Calculations on AgCu3 (Pmm2) with SevenNet-l3i5 (machine-learned potential) (remark: without LO-TO splitting) yield a top optical phonon of 225 cm-1.

With PBEsol, we obtain for CuSe3TlZr (Cmcm) an energy of formation of -0.87 eV/atom.

Calculations on an oxygen vacancy next to an oxygen vacancy in disilicon dinitride oxide (Cmc2_1) with HSE06 (remark: shallow levels aren't counted) yield a lowest stable charge of -2 e.

Calculations on LaLiO2 (P2_1/c) with GW (G0W0@r2SCAN) yield a theoretical band gap of 5.72 eV.

With PBEsol, we obtain for Li10N3Br (P-6m2) (+2% biaxial strain in the (0001) plane, other dimensions held) a theoretical smallest direct gap of 1.773 eV.

Calculations on Ba2Ga6PtRu (R-3m) with r2SCAN (remark: metallic, and in good metals electrons carry most of the heat) yield a bulk over shear modulus of 2.06, a longitudinal sound speed of 4.19 km/s, a transverse sound speed of 2.27 km/s, a mean sound speed of 2.54 km/s, a Debye temperature of 268 K and a minimum lattice thermal conductivity of 0.61 W/(m K).

With r2SCAN+U, we obtain for In2O6VZn (P1) a field gradient Vzz (Zn) of 6.65 ×10²¹ V/m², a field gradient's asymmetry (Zn) of 0.03, a quadrupole coupling size (Zn) of 19.6 MHz, a highest NQR line (Zn) of 5.88 MHz, a field gradient Vzz (V) of 6.88 ×10²¹ V/m² and a field gradient's asymmetry (V) of 0.25.

With PBEsol with spin–orbit coupling, we obtain for RhTe (P63/mmc) a plasma energy of 5.5 eV, a root mean square Fermi speed of 0.62 ×10⁶ m/s, a states of both spins at Fermi level of 0.60 per eV per atom, an electron phonon coupling lambda of 0.65, a transport electron phonon coupling of 0.66 and a phonon energy below which half of the transport coupling lies of 11 meV.